Calculations on CsMnCmSe3 [Cmcm] with r2SCAN+rVV10 yield a calculated band-gap energy of 2.04 eV.
Calculations on Pd$_8$B$_3$C [P422, no. 89] with MS0 yield a cell volume per atom of 11.6 Å^3/atom.